Simulation summary

SrCa(O2)2 [R-3] by r²SCAN -> unit cell volume (hexagonal axes) 1044 Å³, number of atoms in the cell 72, volume per atom 14.50 Å³
PdSi39 [I-4] by r²SCAN -> unit cell volume (Z = 2) 1608 Å³
monoclinic C11H9N3O2S [P21] by r2SCAN+rVV10 -> unit cell volume 552.8 Å³, number of formula units Z 2
tetragonal NbTaO5 [I4mm] by CHGNet 0.3.0 (machine-learned potential) -> unit cell volume 271.5 Å³, number of formula units Z 2
trigonal Cd3HgS2Te2 [P3m1] by GGA-PBEsol -> unit cell volume 235.5 Å³, number of atoms in the cell 8
orthorhombic In4Pd2Sr [Pnma] by r²SCAN -> unit cell volume 630.3 Å³, number of atoms in the cell 28
RuNiCu2 [P4/mmm] by PET-OMat-S (machine-learned potential) -> unit cell volume (Z = 1) 48.93 Å³
trigonal Zn6IrBa2 [P-3m1] by GGA-PBEsol -> unit cell volume 190.5 Å³, number of formula units Z 1
monoclinic Ag7MgP8O28 [C2] by r²SCAN -> unit cell volume 1084 Å³, number of atoms in the cell 88
monoclinic Al2GaSb3 [Cc] by PET-MAD-S 1.6 (machine-learned potential) -> unit cell volume (24 atoms) 704.3 Å³
monoclinic GaIn4NSb4 [Cm] by GGA-PBEsol -> unit cell volume (20 atoms) 567.6 Å³
AgInW2O8 [P2/c] by GGA-PBEsol -> unit cell volume 299.4 Å³, number of atoms in the cell 24
triclinic CdKGeAs2 [P-1] by r2SCAN+rVV10 -> unit cell volume (Z = 4) 518.6 Å³
rhombohedral Pd3Ni2Rb5F15 [R-3m] by r2SCAN+U -> unit cell volume (hexagonal axes) 1117 Å³, number of formula units Z 3, volume per atom 14.89 Å³
monoclinic ordered Sn0.25Si0.75O2 [C2/m] by WC -> unit cell volume 214.9 Å³, number of atoms in the cell 24
rhombohedral UAc2TlS6 [R3] by r2SCAN+rVV10 -> unit cell volume (hexagonal axes) 902.1 Å³, number of formula units Z 3
body-centered cubic Ru by GFN1-xTB (tight binding) -> unit cell volume 30.44 Å³, number of atoms in the cell 2, volume per atom 15.22 Å³
monoclinic NiSrSi2 [C2/m] by MACE-MPA-0 (machine-learned potential) -> unit cell volume (8 atoms) 152.9 Å³
zinc-blende ZnS by GGA-PBEsol -> unit cell volume (8 atoms) 153.3 Å³
tetragonal CuPdRbCsCl6 [I-4m2] by HSE -> unit cell volume (Z = 2) 524.9 Å³
trigonal AlGaS3 [P-3m1] by r2SCAN+D4 -> unit cell volume 202.5 Å³, number of formula units Z 2, volume per atom 20.25 Å³
CaSrNb2O6 [P4/mmm] by GGA-PBE -> unit cell volume 131.3 Å³, number of atoms in the cell 10
PdGe7Te16 [I-4] by r2SCAN+rVV10 -> unit cell volume (48 atoms) 1520 Å³
β-tin Si [I41/amd] by r²SCAN -> unit cell volume 60.98 Å³, number of atoms in the cell 4
trigonal ScLa3S6 [P3m1] by SCAN0 -> unit cell volume (10 atoms) 249.5 Å³
hexagonal Pa2BaO6 [P63/mmc] by r²SCAN -> unit cell volume (Z = 2) 267.5 Å³, volume per atom 14.86 Å³
orthorhombic Cu2Pd3Sb [Cmmm] by HSE -> unit cell volume 179.0 Å³, number of atoms in the cell 12, volume per atom 14.91 Å³
rhombohedral HgMgO2 [R-3m] by r2SCAN+rVV10 -> unit cell volume (hexagonal axes) 157.7 Å³, number of formula units Z 3
Ga3Al2N2P3 [I-4m2] by GGA-PBEsol -> unit cell volume 319.4 Å³, number of formula units Z 2
hexagonal Ru3Nb [P63/mmc] by r²SCAN -> unit cell volume (8 atoms) 116.2 Å³
tetragonal Al2SeO6 [P42/mnm] by r2SCAN+rVV10 -> unit cell volume 158.9 Å³, number of formula units Z 2
cubic Rh4Co3Fe [Im-3m] by r²SCAN -> unit cell volume 208.6 Å³, number of formula units Z 2, volume per atom 13.04 Å³